crystal & space group & case & theory & remark & result \\
\hline
Ca$_2$CuAuSb$_2$ & Pm & - & r2SCAN meta-GGA & - & volume 24.4 Å³/atom \\
Ti$_2$Nb$_4$C$_3$Sb$_3$ & C2/c & - & r2SCAN meta-GGA & - & states at Fermi level with spin-orbit coupling 0.32 per eV per atom \\
AgInF$_4$ & P2$_1$/c & - & r2SCAN meta-GGA & - & mean on site force constant (Ag) 61 N/m; mean on site force constant (In) 334 N/m; mean on site force constant (F) 106 N/m \\
W$_2$Al$_4$Si & C2/m & - & r2SCAN meta-GGA & - & density 8.22 g/cm³; cohesive energy 5.19 eV/atom; states at Fermi level 0.01 per eV per atom \\
Ga$_4$Se$_3$STe$_2$ & Cm & - & HSE06 hybrid DFT & - & density 4.684 g/cm³; mean distance to the nearest neighbour 2.414 Å; lattice constant a 12.79 Å; lattice constant b 7.285 Å; lattice constant c 7.300 Å; β of the conventional cell 123.2 ° \\
C$_6$H$_6$BrN & P2$_1$/m & P = 1.5 GPa & HSE06+D3(BJ) & doubtful & hole mass (harmonic mean over directions) 3.897 m_e \\
SrYAl3O7 & Cmm2 & site: Sr & an estimate of Ce³⁺'s light (r2SCAN+U ΔSCF and a learned potential's force constants) & - & estimated Stokes shift of Ce³⁺ 0.28 eV; estimated width of each of Ce³⁺'s two emission bands at 300 K 217 meV \\
Cd$_4$SSe$_2$Te & P-4m2 & P = 2 GPa & B1WC & - & calculated smallest direct gap 1.330 eV \\
10H-SiC & P3m1 & substitutional N on the C site (N$_\text{C}$), under growth conditions most conducive to the defect, on the 1a site at (0, 0, 0.68) & r2SCAN with HSE06 band edges & - & formation energy with Fermi level at valence band top (charge +1) -1.27 eV; formation energy with Fermi level at valence band top (charge 0) 1.57 eV \\
Cr$_2$CoP$_3$ & Pm & - & r2SCAN meta-GGA & - & elastic constant (C44) 109 GPa; elastic constant (C55) 147 GPa; elastic constant (C66) 137 GPa; elastic constant (C15) -2.3 GPa; elastic constant (C25) -9.6 GPa; elastic constant (C35) -3.7 GPa \\
Y$_2$Au$_2$In (1 0 0) surface & P4/mbm & half a layer of In termination above Au & r2SCAN meta-GGA & - & surface energy 1.20 J/m2 \\
BaTe & P6$_3$/mmc & Ba-site vacancy (V$_\text{Ba}$), in the growth limit that most favours this defect & r2SCAN+rVV10 with HSE06 band edges & - & formation energy with Fermi level at valence band top (charge +2) 2.40 eV; formation energy with Fermi level at valence band top (charge +1) 2.30 eV; formation energy with Fermi level at valence band top (charge 0) 2.42 eV; formation energy with Fermi level at valence band top (charge -1) 2.71 eV; formation energy with Fermi level at valence band top (charge -2) 3.29 eV \\
TlBr$_2$ & I4$_1$/a & - & r2SCAN+rVV10 & - & electron mass (in the ab plane) 0.71 m_e; electron mass (along c) 1.3 m_e \\
In$_6$IrO$_{12}$ & R-3 & - & r2SCAN meta-GGA & - & Curie Weiss temperature -30 K \\
Ti2Rh5Ga & Pbam & - & r2SCAN meta-GGA & - & states at the Fermi level 0.56 per eV per atom \\
MgIn$_5$Se$_8$ & F-43m & - & r2SCAN+rVV10 & - & formation energy -0.76 eV/atom \\
Sr$_2$Pt$_4$As$_2$P & I-4m2 & - & r2SCAN meta-GGA & - & bulk modulus 117 GPa \\
NaCdZnAlS$_4$ & I-4 & - & DD-r2SCANH with spin-orbit coupling & - & calculated band gap 4.08 eV \\
Sc$_3$GaO$_6$ & R-3 & - & r2SCAN meta-GGA & - & electron effective mass 3.70 m_e \\
Sr$_3$Zn$_7$Ga$_4$ & C2/m & - & r2SCAN meta-GGA & - & states at the Fermi level per eV per atom of its element (Sr 4d) 0.49; states at the Fermi level per eV per atom of its element (Zn 3d) 0.009; states at the Fermi level per eV per atom of its element (Ga 4s) 0.034; states at the Fermi level per eV per atom of its element (Ga 4p) 0.48 \\
film of Nb$_3$Ge (111) on rhombohedral InSe (0001) & - & - & r2SCAN+rVV10 & this method failed a lab check: work of separation & work of separation 1.99 J/m² \\
RbCuWO4 & I-4 & - & HSE06 hybrid DFT & - & lattice constant a 5.917 Å; lattice constant c 7.868 Å; density 4.785 g/cm³; mean distance to the nearest neighbour 1.995 Å; shortest distance from Rb to its first shell of neighbours 2.997 Å; longest distance from Rb to its first shell of neighbours 3.249 Å \\
Mg$_2$HgZnTe$_4$ & P-4m2 & substitutional Cd on the Zn site (Cd$_\text{Zn}$), substituted fraction x = 1/4 & DSH & - & calculated widest gap near the Fermi level 2.201 eV; calculated gap between filled and empty levels 2.201 eV \\
Zr$_6$N & P-31m & - & r2SCAN meta-GGA & - & bulk modulus 111 GPa \\
KCu$_2$TcCl$_8$ & P-1 & - & r2SCAN+rVV10 shifted to the HSE06 gap & - & calculated onset above band gap 0.02 eV; onset of direct absorption at 10 per μm 1.04 eV; direct absorption at 589 nm 3.0 per μm; efficiency of an ideal solar cell 0.5 μm thick by direct absorption 28.2 % \\
La$_4$Sn$_2$Bi & I-42d & - & r2SCAN meta-GGA & - & elastic constant (C11) 93.7 GPa; elastic constant (C12) 28.5 GPa; elastic constant (C13) 27.8 GPa; elastic constant (C33) 94.1 GPa; elastic constant (C44) 22.1 GPa; elastic constant (C66) 22.6 GPa \\
Ba$_2$LaZn$_2$TaO$_8$ & P4/mmm & - & r2SCAN meta-GGA & - & bulk over shear modulus 1.90; longitudinal sound speed 5.86 km/s; transverse sound speed 3.26 km/s; mean sound speed 3.63 km/s; Debye temperature 451 K; minimum lattice thermal conductivity 1.2 W/(m K) \\
tetragonal Sr2CaSnN & P4/mmm, no. 123 & - & r2SCAN+rVV10 & - & absorption of a small sphere in water (400 to 700 nm) 9.9 μm²/μm³; absorption of a small sphere in water (700 to 1350 nm) 15 μm²/μm³ \\
Sr2YAgSe4 & P2/m & - & HSE06 hybrid DFT & - & calculated band gap 1.65 eV \\
Al$_8$As$_7$N & F-43m & - & PET-OMat-S (machine-learned potential) & - & energy of mixing from AlAs and AlN in the F-43m structure 142.3 meV/atom \\
KPd$_2$Se$_3$ & R-3m & - & r2SCAN+rVV10 shifted to the HSE06 gap & - & refractive index at 589 nm (across c) 3.92; refractive index at 589 nm (along c) 3.05 \\
NiAu2Ga2 & P21/m & - & r2SCAN meta-GGA & - & resistivity times mean free path along worst axis 19.1 ×10⁻¹⁶ Ω m² \\